r²SCAN+D3(BJ) predicts that ordered GeS0.5Se1.25Te0.25 (P3m1, no. 156) has an atomic volume of 22.6 A^3/atom.